Computed values

We ran DFT (r2SCAN) on CrN (No. 139) (under biaxial strain of +2% in the (110) plane) and found that its ε_⊥ (normal to the (110) plane) is -0.586 %.